- LaFeSi3 (I4mm), -4.5% uniaxial strain along [110], other dimensions held: vdW-DF calculated band gap 0.00 eV
- Be2HgS4Zn (Cm): HSE06 calculated band gap 2.85 eV
- (100) Cu2GaPt5 surface (Pbam), thickness t = 10.7 Å: HSE06 calculated band gap 0.00 eV
- Be5Al13C4N11 (P3m1): DD-r2SCANH calculated band gap 1.64 eV
- Au3GaNi2Zn2 (P4/mmm): r2SCAN calculated band gap 0.00 eV
- hexagonal NiSe: GW (G₀W₀@HSE06) calculated band gap 1.30 eV
- Al3Mo (P4/mmm): PBEsol+DMFT calculated band gap 0.00 eV [experiment: Al3Mo (phase not stated): band gap 0 eV (metallic, no gap)]
- Ge5C (P-6m2), on the lattice of Si5C: r2SCAN-L calculated band gap 0.00 eV